Computed values

With DFT-r2SCAN, we obtain for Cu4ZrMg [#216] a formation energy of -0.2 eV per atom.
Calculations on Y3La5 [#123] with DFT-r2SCAN yield a formation energy of 0.0 eV per atom.
Calculations on C15 TaCo2 [Fd-3m] with RPBE yield a formation energy of -0.2 eV per atom.
With DFT-r2SCAN, we obtain for Mo13Nb3 [#38] a formation energy of -0.1 eV per atom.
With DFT-PBEsol, we obtain for AlRu4Ti5 [#123] a formation energy of -0.7 eV per atom.
In experiments on Fe2P (P-62m), the formation enthalpy is -39 kcal/mol (298 K). With r2SCANh, we obtain for hexagonal Fe2P a formation energy of -0.2 eV per atom.
With r2SCAN+rVV10, we obtain for VZrMoS6 [#156] (remark: doubtful: it includes the strain energy of another functional's geometry) a formation energy of -1.2 eV per atom.
Calculations on MnSeO4·H2O [#15] with r2SCAN+U yield a formation energy of -1.3 eV per atom.
With DFT-HSE06, we obtain for Ag3Rb2FrSb2 [#166] a formation energy of -0.4 eV per atom.
With DFT-PBEsol, we obtain for HMgOF [Pmn21] a formation energy of -2.5 eV per atom.
Calculations on C28H28CdCl2N8 [#2] with r2SCAN+rVV10 yield a formation energy of -0.1 eV per atom.
With r2SCAN+SOC, we obtain for ZnPt6Sb [#225] a formation energy of -0.3 eV per atom.
Calculations on SrBa3Sb2 [#71] with r2SCAN+rVV10 yield a formation energy of -1.1 eV per atom.
With DFT-r2SCAN, we obtain for BaSn5 [P6/mmm] a formation energy of -0.3 eV per atom.
With DFT-r2SCAN, we obtain for ZrAl2O5 [#63] a formation energy of -3.3 eV per atom.
With TM, we obtain for Ni7Ca3SiGe [#160] a formation energy of -0.3 eV per atom.
Calculations on GaCo2Sr [#194] with DFT-r2SCAN yield a formation energy of -0.1 eV per atom.
With DFT-r2SCAN, we obtain for VNbIn2O8 [#12] (superlattice period 2 + 2) a formation energy of -2.4 eV per atom.
Measurements on Al2O3 (R-3c) find a formation enthalpy of -1675.7 kJ/mol (corundum, single crystal, 298.15 K, combustion calorimetry). With DFT-r2SCAN, we obtain for α-Al2O3 a formation energy of -3.3 eV per atom.
Calculations on BaSrC2O6 [#15] with DFT-r2SCAN yield a formation energy of -2.4 eV per atom.
Calculations on Rh3Sb [#194] with r2SCAN+D3(BJ)+SOC yield a formation energy of -0.2 eV per atom.
With DFT-r2SCAN, we obtain for CrNb4Si3 [#140] a formation energy of -0.6 eV per atom.
With DFT-r2SCAN, we obtain for CoCr3N [#63] a formation energy of -0.1 eV per atom.
Calculations on Ti4CN3 [#139] with r2SCAN-L yield a formation energy of -1.7 eV per atom.